Crystal  Space group  System  Method  Remark  Result
ScCoGe  Pnma, orthorhombic  (100) face, Sc-terminated, with Co beneath  r²SCAN  -  outward shift δz of outer Sc atoms with respect to mid-slab -0.24 angstrom
cubic Mg2Sn(110) on perovskite LaLuO3(100)  -  -  r2SCAN+rVV10  -  W_sep 1.09 J/m²; shortest nearest-neighbor distance across the interface 1.99 angstrom; interfacial dipole energy 1.88 eV
C4H8CuN2O4  P21/c, monoclinic  -  r2SCAN+rVV10  -  net magnetization 0.038 T
Cs2RbTlBr6  P21/c  -  r2SCAN+rVV10  -  n(Tl 6p) per atom summed over filled states 1.4; n(Br 4p) per atom summed over filled states 5.5; normalized first moment of the occupied Br 4p projected density of states about the VBM -0.72 eV
AgScP2Se6  P-31c, trigonal  bromine substituting for selenium (Br_Se)  r2SCAN+rVV10 with HSE06 band edges  -  (0/+) defect level above the top of the valence band 0.94 eV; (0/+) defect level below the bottom of the conduction band 1.44 eV; (−/0) defect level above the top of the valence band 0.97 eV; (−/0) defect level below the bottom of the conduction band 1.41 eV
Zn2Ge2AsP3  C2, monoclinic  hydrogen in an interstitial position (H_i), at the defect's most favorable μ limit  r2SCAN with HSE06 band edges  -  defect formation energy at the valence band maximum (q = +1) 0.94 eV; defect formation energy at the valence band maximum (q = -1) 3.13 eV
WIr  P4/nmm, tetragonal  -  MS1  -  formation energy per atom -0.12 eV/atom
Cd2GeSiAs4  I-4, tetragonal  neutral silicon vacancy (V_Si), Si-rich chemical potentials  r2SCAN+rVV10  ends as As on Si's site beside a vacancy of As  ΔM_net 0.0 Bohr magnetons
PbMo6O12  R-3, rhombohedral  -  r²SCAN  -  crystal density 6.63 g/cm³; energy relative to the most stable decomposition products 177 meV atom⁻¹; E_coh 5.53 eV/atom
tetragonal TiSnO3  -  -  r2SCAN shifted to the HSE06 gap  -  calculated offset of the absorption onset above the band gap 1.23 eV; direct absorption onset at α = 10 μm⁻¹ 3.60 eV; optical absorption coefficient for vertical transitions at a wavelength of 589 nm 0.00 per μm; ideal solar cell efficiency for a 0.5 μm thick absorber with direct absorption only 1.1 %
La7Rh3  P63mc, hexagonal  -  r²SCAN  -  EFG Vzz (Rh) -10.8 ×10²¹ V/m²; electric field gradient asymmetry η at the rhodium nucleus 0.77
InAl11O17  P63/mmc, hexagonal  calculated at 300 K  r²SCAN  -  median group velocity of heat-carrying phonons along the direction of lowest thermal conductivity 2.4 km/s; median τ of heat-carrying phonons along the direction of lowest κ 4.7 ps